Calculated properties

- Pb<sub>3</sub>Si<sub>4</sub>C<sub>3</sub>Ge<sub>4</sub> (R3m): r2SCAN+rVV10 cell volume (hexagonal axes, Z = 3) 801.0 Å³